triclinic Sn3AuPt3La2Si (P1); PET-OMat-S (machine-learned potential); unit cell volume: 228.1 Å³; number of formula units Z: 1
monoclinic iridium(III) iodide (C2/m); rVV10; unit-cell volume (Z = 4): 536.8 Å³
cubic Al2IrRh (Fm-3m); PBEsol; unit cell volume: 212.0 Å³; number of formula units Z: 4
PbSb2O6-type calcium metaantimonate (P-31m); CHGNet 0.3.0 (machine-learned potential); cell volume (9 atoms): 124.5 Å³; volume per atom: 13.83 Å³
orthorhombic Mn3GeN (Cmcm); r2SCAN; volume of the unit cell (Z = 4): 257.4 Å³
rhombohedral SrB2S4 (R-3); r2SCAN; conventional cell volume (hexagonal axes, 63 atoms): 1424 Å³
B2 OsZr; r2SCAN; unit-cell volume (2 atoms): 35.06 Å³
trigonal BeCdSSe (P3m1); PET-OMAD-S (machine-learned potential); volume of the conventional unit cell: 82.33 Å³; number of atoms in the cell: 4; volume per atom: 20.58 Å³
monoclinic Bi4Li4SeS3 (Cm); r2SCAN; cell volume: 612.2 Å³; number of formula units Z: 2
monoclinic SnTi2Se6 (C2/m); BEEF-vdW; conventional cell volume: 481.6 Å³; number of formula units Z: 2
SrSO3 (R3m); r2SCAN; volume of the unit cell (hexagonal axes, 15 atoms): 225.4 Å³
SrZn2SnGe (I4mm); HISS; cell volume V: 225.2 Å³; number of formula units Z: 2; volume per atom: 22.52 Å³
orthorhombic PtSiSb (Pbca); r2SCAN; unit cell volume: 468.2 Å³; number of formula units Z: 8; volume per atom: 19.51 Å³
LaCoAl4 (Cmcm); PBEsol; unit cell volume (24 atoms): 431.5 Å³; volume per atom: 17.98 Å³
tetragonal WNb7 (I4/mmm); r2SCAN; volume of the conventional unit cell (Z = 2): 282.9 Å³; volume per atom: 17.68 Å³
orthorhombic TaZrSi2 (Pmmm); PET-MAD-S 1.6 (machine-learned potential); unit cell volume: 67.55 Å³; number of formula units Z: 1
trigonal Sn3Si3C2 (P3m1); PET-OMAD-S (machine-learned potential); volume of the conventional unit cell: 171.5 Å³; number of formula units Z: 1
cubic PdCoHf2 (Fm-3m); r2SCAN; conventional cell volume: 274.1 Å³; number of atoms in the cell: 16
CsSbI6 (R-3m); HISS; cell volume V (hexagonal axes, 24 atoms): 1093 Å³; volume per atom: 45.53 Å³
RbNaTeBr4Cl2 (C2); HSE06; unit-cell volume (18 atoms): 684.8 Å³
tetragonal FeCa2BaTe4Br (I4/mcm); PBE; unit cell volume (Z = 4): 1134 Å³; volume per atom: 31.51 Å³
rhombohedral CdZnGeSiO6 (R3); PBE+D3(BJ); conventional cell volume (hexagonal axes): 312.4 Å³; number of formula units Z: 3
rhombohedral Al4PdIr2La (R-3m); r2SCAN; volume of the conventional unit cell (hexagonal axes): 423.4 Å³; number of formula units Z: 3; volume per atom: 17.64 Å³
K2NaAgAl4S8 (P-1); r2SCAN+rVV10; unit cell volume: 709.1 Å³; number of atoms in the cell: 32